First-principles data

Compound & Symmetry & Case & Theory & Remark & Result & expt. \\
\hline
Ti$_{11}$O$_{18}$ & P1, No. 1 & - & r2SCAN+U shifted to the HSE06 gap & - & theoretical absorption onset relative to the band gap 0.12 eV; threshold energy for direct absorption of 10 per micrometer 1.77 eV; α$_{direct}$ at λ = 589 nm 26 per μm; ideal solar cell efficiency for a 0.5 μm thick absorber with direct absorption only 28.2 % & - \\
La$_4$Ir$_2$Ag & R$\bar{3}$m, No. 166 & - & r2SCAN+rVV10 & metallic, and in good metals electrons carry most of the heat & B/G 2.26; longitudinal sound velocity 2.60 km/s; shear-wave speed c$_s$ 1.37 km/s; average speed of sound 1.53 km/s; Debye temperature (Θ$_D$) 146 K; minimum lattice thermal conductivity κ$_{min}$ 0.30 W/mK & - \\
Mg$_2$GeO$_4$ & Fd$\bar{3}$m, No. 227 & - & an optimally tuned hybrid with spin-orbit coupling & - & theoretical band gap 6.64 eV & Mg2GeO4 (spinel, Fd-3m): optical gap 5.1 eV (film, spectroscopic ellipsometry) \\
Fe$_3$(BO$_3$)F$_3$ & P6$_3$/m, No. 176 & 600 K & r2SCAN+U & - & κ$_L$,a 2.0 W/mK; lattice thermal conductivity along the b axis 2.0 W/mK; lattice part of the thermal conductivity along c 3.4 W/mK & - \\
In$_2$O$_3$ (100)/Ca$_2$Ta$_2$O$_7$ (100) stack & - & - & r2SCAN+rVV10 & - & shortest film–substrate distance 1.87 angstrom & - \\
t-ZrO$_2$ (001)/Si$_3$Ge (110) [diamond structure (100)] stack & - & - & r2SCAN+rVV10 & - & interfacial work of separation 0.880 J/m²; shortest film–substrate distance 1.72 angstrom; potential step due to the interface dipole -0.491 eV & - \\
Sn2Se3 & Pnma & - & r2SCAN+rVV10 shifted to the HSE06 gap & - & zero-frequency electronic refractive index 3.42; high-frequency dielectric constant 11.7; refractive index n (λ = 589 nm) 3.86; double refraction at long wavelengths 0.073; optical anisotropy Δn (589 nm) 0.154; threshold energy for direct absorption of 1 per micrometer 0.88 eV & - \\
Cu$_2$ZnGeTe$_3$S & Cm, No. 8 & 300 K & r2SCAN+rVV10 & - & 50% thermal conductivity accumulation frequency at 100 nm grain size 47 cm^-1; 90% thermal conductivity accumulation frequency at 100 nm grain size 84 cm^-1 & - \\
ordered Sn$_{0.1875}$Si$_{0.3125}$Ge$_{0.5}$ & I$\bar{4}$, No. 82 & point defect $\mathrm{Al_{Si}}$ (site 3 of 3), 1 out of 10 & DFT (LDA) & - & theoretical ε(lowest unoccupied) − ε(highest occupied) 0.000 eV; theoretical largest eigenvalue gap in the neighborhood of the Fermi level 0.294 eV & - \\
monoclinic Ga$_2$O$_3$ & - & nearest-neighbor $\mathrm{Ca_{Ga}}$–$\mathrm{In_{Ga}}$ pair & PBE0 & - & (+/0) thermodynamic transition level above the valence band edge 0.85 eV; (0/-) thermodynamic transition level above the valence band edge 1.16 eV & - \\
Mg2RuGa3 & P63/mmc & - & DFT (r2SCAN) & - & theoretical band gap 0.00 eV & - \\
perovskite YVO$_3$(100) surface & Pnma, No. 62 & t$_{film}$ = 11.2 Å & DFT-PBEsol & - & work function Φ 3.36 eV & - \\
Mg2PdAu4 & I4/mmm & - & DFT (r2SCAN) & - & palladium 4d occupation number per atom 9.5; band center ε_4d − E$_F$ of occupied Pd states -2.98 eV; gold 5d occupation number per atom 9.8; band center ε_5d − E$_F$ of occupied Au states -4.81 eV & - \\
Nb$_6$PtAl & Pm$\bar{3}$, No. 200 & - & DFT (r2SCAN) & - & stiffness coefficient c$_{11}$ 347 GPa; stiffness coefficient c$_{12}$ 115 GPa; stiffness coefficient c$_{44}$ 69.3 GPa & - \\
Mg$_5$In$_4$ & I4/mmm, No. 139 & - & DFT (r2SCAN) & - & mean Bader charge on magnesium atoms 1.21 e; mean Bader charge on indium atoms -1.51 e & - \\
VOF$_2$ & Cc, No. 9 & - & r2SCAN+U shifted to the HSE06 gap & - & threshold energy for direct absorption of 1 per micrometer 3.32 eV; theoretical absorption onset relative to the band gap 0.06 eV; threshold energy for direct absorption of 10 per micrometer 3.56 eV; α$_{direct}$ at λ = 589 nm 0.00 per μm; ideal solar cell efficiency for a 0.5 μm thick absorber with direct absorption only 2.1 % & - \\
BaZnSn & P63/mmc & - & hybrid DFT (HSE06) & - & theoretical band gap 0.00 eV & - \\
KTl$_2$Br$_4$ & P2/m, No. 10 & - & r2SCAN+rVV10 & - & convex hull distance ΔE$_{hull}$ 104 meV per atom; E$_{coh}$ per atom 2.70 eV/atom; ρ 4.64 g/cm^3; formation energy with SOC -1.008 eV/atom & - \\
Zr$_4$InSnC$_2$ & P$\bar{6}$m2, No. 187 & - & DFT (r2SCAN) & - & resistivity temperature coefficient α at 300 K 0.39 % per K; volume resistivity at 77 K 2.9 μΩ cm; lowest 8 nm nanowire resistivity among the three axes at 300 K 28 μΩ cm; electronic mean free path λ at T = 300 K weighted by contribution to the current 9.8 nm; Drude relaxation time at 300 K 16 fs; electronic part of the thermal conductivity at 300 K derived from the electrical resistivity via the W–F law 35 W/mK & - \\
Ca$_2$Pt$_4$AuGa$_3$ & P$\bar{4}$m2, No. 115 & - & DFT (r2SCAN) & - & absorption cross section per particle volume (C$_{abs}$/V) for a small sphere immersed in water, 400 to 700 nm 22 μm²/μm³; absorption cross section per particle volume (C$_{abs}$/V) for a small sphere immersed in water, 700 to 1350 nm 5.0 μm²/μm³ & - \\
Mg$_2$NaAlTe$_4$ & I$\bar{4}$2m, No. 121 & - & DFT-PBEsol & - & elastic Debye temperature θ$_D$ 158.6 K & - \\
CdZn$_2$In$_2$O$_6$ & R3m, No. 160 & +3% (11$\bar{2}$0) biaxial strain & SevenNet-0 (machine-learned potential) & - & lowest ω$_{opt}$(Γ) (< 0 if imaginary) 41.89 cm^-1 & - \\
CsRbCu$_2$BrCl$_3$ & Cm, No. 8 & - & HSE06+BSE & - & electron–hole binding energy of the lowest direct excitonic state 0.873 eV; excitation energy of the lowest-lying bright excitonic state 2.400 eV & - \\
BaTi$_2$Nb$_2$O$_6$ & P4/mmm, No. 123 & - & r2SCAN+U & - & oxygen 2p occupation number per atom 4.9; band center ε_2p − E$_F$ of occupied O states -5.25 eV & - \\
Pd$_8$AuSb$_2$ & C2/m, No. 12 & - & DFT (r2SCAN) & - & electric field gradient V$_{zz}$ at Sb -9.57 ×10²¹ V/m²; asymmetry parameter of the electric field gradient at Sb 0.87; unsigned quadrupole coupling constant (QCC) of Sb 126 MHz; highest nuclear quadrupole resonance frequency of antimony 34.0 MHz & - \\
SrAuScS$_3$ & Pnma, No. 62 & - & r2SCAN shifted to the HSE06 gap & - & theoretical absorption onset relative to the band gap 0.04 eV; threshold energy for direct absorption of 10 per micrometer 2.65 eV; α$_{direct}$ at λ = 589 nm 7.3 per μm; ideal solar cell efficiency for a 0.5 μm thick absorber with direct absorption only 17.4 % & - \\
Cu$_6$CoNi & P$\bar{6}$m2, No. 187 & - & DFT (r2SCAN) & doubtful: it includes the strain energy of another functional's geometry & formation energy 0.06 eV/atom & - \\
Y$_2$UPuO$_8$ & Pmmm, No. 47 & - & r2SCAN+U & - & electric field gradient V$_{zz}$ at Y 2.53 ×10²¹ V/m²; asymmetry parameter of the electric field gradient at Y 0.24 & - \\
AgScSe2 & P-3m1 & - & hybrid DFT (HSE06) & - & theoretical band gap 1.53 eV & - \\
ordered In$_{0.6}$Ga$_{0.4}$As & Imm2, No. 44 & - & HISS & - & CBM effective mass 0.05 m0 & In0.6Ga0.4As (alloy, F-43m): electron mass 0.038 m_e (300 K, n-type, n = 1e18 to 1e19 cm-3, infrared reflectivity) \\
Mg$_2$RhGe & P6$_3$/mmc, No. 194 & - & DFT (r2SCAN) & - & electric field gradient V$_{zz}$ at Mg -0.26 ×10²¹ V/m²; asymmetry parameter of the electric field gradient at Mg 0.00; unsigned quadrupole coupling constant (QCC) of Mg 1.27 MHz; highest nuclear quadrupole resonance frequency of magnesium 0.382 MHz; electric field gradient V$_{zz}$ at Rh -1.47 ×10²¹ V/m²; asymmetry parameter of the electric field gradient at Rh 0.00 & - \\
C2H6Zn & P21/c & at 1 GPa & r2SCAN+D3(BJ) & - & lowest ω$_{opt}$(Γ) (< 0 if imaginary) 60.51 cm^-1 & - \\